Crystal & Space group & Functional & Result \\
\hline
Pb$_2$CdS$_3$ & Immm & DFT (LDA) & cell volume 274.8 Å³; number of atoms in the cell 12 \\
Sc$_3$Ni$_5$Cu$_7$Cd$_3$ & P3m1 & r2SCAN+rVV10 & cell volume (18 atoms) 245.3 Å³; volume per atom 13.63 Å³ \\